Calculations on CsRbHg2Bi2 (P4mm) with r2SCAN-L yield a density of states within about 0.2 eV of the Fermi energy of 0.411 states/eV per atom.
Calculations on In0.8125Ga0.1875P/Zn0.625Cd0.375Se on InP(110) with HSE06 + spin-orbit coupling yield a ΔEv (first layer relative to the second layer) of 0.451 eV, a calculated band gap of the first layer of 1.310 eV and a calculated band gap of the second layer of 1.764 eV.